r2SCAN+D3(BJ) gives TaZr2S6 (space group P-3m1) a density of states within about 0.2 eV of the Fermi level of 0.305 states/eV per atom.
DFT-r2SCAN gives Al on Ga's site next to C on O's site in beta-Ga2O3 (space group C2/m) (remark: Al_Ga–C_O(+4) has rearranged away from the named sites) a binding energy (positive if they attract) (Al_Ga(0) + C_O(+4) → Al_Ga–C_O(+4)) of -0.20 eV.
DFT-r2SCAN predicts that Sr2ErRuO6 double perovskite has a Curie Weiss temperature without 4f moments of -216 K.
r2SCAN + SOC predicts that free carriers (electrons) in trigonal Hf2N2S (space group P-3m1) has a Seebeck coefficient at 300 K (doping 1e+18 per cm³) of -456 μV/K, a Seebeck coefficient at 300 K (doping 1e+19 per cm³) of -262 μV/K, a Seebeck coefficient at 300 K (doping 1e+20 per cm³) of -99 μV/K and a Seebeck coefficient at 300 K (doping 1e+21 per cm³) of -25 μV/K.
r2SCAN+rVV10 with HSE06 band edges predicts that a P vacancy in monoclinic Ca6Bi2AsP (space group P21/c) (in the growth limit that most favours this defect) has a formation energy with Fermi level at valence band top (charge +3) of 0.49 eV, a formation energy with Fermi level at valence band top (charge +2) of 0.25 eV, a formation energy with Fermi level at valence band top (charge +1) of 0.79 eV and a formation energy with Fermi level at valence band top (charge 0) of 2.15 eV.
DFT-HSE06 gives tetragonal MnCu5Sb (space group P4/mmm) a net moment of 0.66 μB per atom.
DFT-HSE06 gives Cs2TaNiS4 (space group Fddd) a sizes of the largest moments within atomic spheres (Ni) of 0.90 μB.
r2SCAN+rVV10 with HSE06 band edges gives Li2O (111) with an AgInO2 (11-20) overlayer a valence offset (film less substrate) of 0.68 eV and a conduction offset (film less substrate) of -4.37 eV.
DFT-r2SCAN gives Sr2Pd4Al3 (space group Cmce) a plasma frequency of 3.47 eV, a rms Fermi velocity of 4.65 ×10⁵ m/s, a resistivity times mean free path of 20.5 ×10⁻¹⁶ Ω m², a lowest plasma frequency of 3.00 eV, a highest plasma frequency of 3.89 eV and a resistivity times mean free path along best axis of 16.4 ×10⁻¹⁶ Ω m².
r2SCAN+U gives NiAlTeO6 (space group P42nm) an energy of formation of -1.74 eV per atom.
DFT-r2SCAN gives a neutral Al vacancy in Pr3Al3V2O12 (space group Ia-3d) (remark: 4f moments left out) a change of the net moment by a vacancy of -3 μB.
DFT-PBEsol predicts that cubic Ni3In (space group Pm-3m) (remark: without LO-TO splitting) has a top optical phonon of 257 cm⁻¹.